formula & symmetry & case & method & remark & dissociation barrier of adsorbed N$_2$ (r2SCAN) [eV] & DFT-r2SCAN energy of side-by-side N$_2$ dissociation products [eV] \\
\hline
La$_4$Bi$_3$Te & Cmmm & (010) surface & r2SCAN & on the La2BiTe side of (010), next to Bi and La & 0.56 & -1.55 \\